Simulation summary

HISS predicts that A15 Mo3Al (Pm-3n, cubic) has a unit cell volume of 118.0 Å³ and a number of formula units Z of 2.

r2SCAN meta-GGA predicts that ScTaBe2B2 (P63/mmc) has a cell volume (Z = 2) of 128.9 Å³.

PET-OMAD-S (machine-learned potential) predicts that YPt3P (I4mm, tetragonal) has a unit cell volume (Z = 2) of 170.7 Å³.

GFN1-xTB (tight binding) predicts that InGaAl4As6 (Cm, monoclinic) has a unit cell volume (24 atoms) of 540.8 Å³.